beta-Li3TaO4 [C2/c]
functional: DFT-HSE06
conventional cell volume: 596.5 Å³
number of atoms in the cell: 64

I [C2/m]
functional: r2SCAN+D3
conventional cell volume: 746.1 Å³
number of atoms in the cell: 18

TaRu2B [Fm-3m]
functional: DFT-r2SCAN
conventional cell volume: 207.8 Å³
number of formula units Z: 4

In2GaAsSb2 [I-4m2, no. 119]
functional: MACE-MPA-0 (machine-learned potential)
conventional cell volume: 382.5 Å³
number of atoms in the cell: 12

LaAu2As2 [I4/mmm, no. 139]
functional: DFT-r2SCAN
conventional cell volume: 215.4 Å³
number of atoms in the cell: 10

NaLaRuTaO6 [F-43m, no. 216]
functional: DFT-PBEsol
conventional cell volume: 485.0 Å³
number of formula units Z: 4

Ta2RuCN2 [Pm]
functional: DFT-PBEsol
conventional cell volume: 67.38 Å³
number of formula units Z: 1
volume per atom: 11.23 Å³

In2AlP3 [Imm2]
functional: DFT-PBEsol
conventional cell volume: 282.8 Å³
number of formula units Z: 2
volume per atom: 23.57 Å³